amorphous HfAl2O5, Ir on Al's site, mean over sites; r²SCAN (remark: the same calculation in HSE06 failed its lab check; a learned potential made the glass); (+1/+2) defect level above the top of the valence band: 0.69 eV; (0/+1) defect level above the top of the valence band: 1.46 eV; (−1/0) defect level above the top of the valence band: 2.54 eV; (−2/−1) defect level above the top of the valence band: 2.95 eV; (−2/0) defect level above the top of the valence band: 2.74 eV
glassy ZrSiO4, bismuth-on-zirconium substitution (BiZr), mean over sites; HSE06 (remark: this method failed its lab check; a learned potential made the glass); (0/+1) defect level above the top of the valence band: 1.53 eV; (0/+1) defect level below the bottom of the conduction band: 4.04 eV; (−1/0) defect level above the top of the valence band: 1.30 eV; (−1/0) defect level below the bottom of the conduction band: 4.27 eV; (−2/−1) defect level above the top of the valence band: 5.03 eV; (−2/−1) defect level below the bottom of the conduction band: 0.54 eV